Calculated properties

* N₅NaTa₃ in Cmcm, holes: HSE06+SOC thermoelectric power at 300 K and a carrier density of 1e+20 cm⁻³ 4 μV K⁻¹, thermoelectric power at 300 K and a carrier density of 1e+21 cm⁻³ 0 μV K⁻¹
* GaLiSi in F4̄3m: hybrid DFT (HSE06) theoretical energy gap 0.5 eV
* Li2Ga2S3Se in C2: DFT (r2SCAN) lowest q = 0 optical phonon frequency ν_opt (minus sign if imaginary) 99.39 cm^-1, ⟨ε∞⟩ 4.769, static refractive index n(0) averaged over directions 2.184
* O₁₂Re₂Sr₄Zn in R3̄m: DFT (r2SCAN) hull distance 7 meV/atom, cohesive energy per atom 5.54 eV per atom, D_calc 6.83 g cm⁻³, heat of formation with spin-orbit effects included -2.486 eV per atom
* CoCu₂PdSc₄ in R3̄m: DFT (r2SCAN) incompressibility 100 GPa
* B₂BaHfO₆ in R3̄c, V_O, defect formation energy minimized over growth conditions: r²SCAN with HSE06 band edges (remark: further charges may be stable) defect formation energy ΔHD,q (q = +2, EF = EV) -5.16 eV, defect formation energy ΔHD,q (q = +1, EF = EV) -1.14 eV, defect formation energy ΔHD,q (q = 0, EF = EV) 2.04 eV, defect formation energy ΔHD,q (q = -1, EF = EV) 7.41 eV, defect formation energy ΔHD,q (q = -2, EF = EV) 13.30 eV
* As₇Ge₇P₂₄ in P1̄, gap: HSE06, wavelength: 589, thickness: 500: r²SCAN+rVV10 with independent particles and HSE06's gap spread in the absorption edge across light polarizations 1.10 eV, abs. coeff. (589 nm) 8.91 per μm, theoretical maximum solar cell efficiency for a film 500 nm thick 19.0 %, ion-clamped dielectric constant within the independent-particle approximation (IPA) 12.00
* CsNaOsO4 in I-4: DFT (r2SCAN) lowest q = 0 optical phonon frequency ν_opt (minus sign if imaginary) 71.12 cm^-1, ⟨ε∞⟩ 2.451, static refractive index n(0) averaged over directions 1.566
* Ni₂SnY₂ in P4/mbm, (100) surface, d_slab = 7.3 Å: DFT (r2SCAN) surface energy per unit area 1.4 J/m2
* AlFe in P4/mmm, T = 300 K: DFT (r2SCAN) cubic anharmonicity of the forces at classical thermal amplitudes as a percentage of the harmonic term 14, four-phonon scattering as a percentage of all scattering of heat-carrying phonons 12, coherences' conductivity κC as a percentage of total lattice thermal conductivity 2
* CoH₆KZn in P312: DFT (r2SCAN) effective mass of electrons 1.24 m_e
* In₂N₇Sc₃Y₂ in R3m, (0001) biaxial strain, ε = -4.5%: hybrid DFT (HSE06) theoretical direct gap Eg,dir 1.858 eV, strain energy per atom 78.13 meV/atom, mean in-plane stress σ∥ (positive = tensile) -23.77 GPa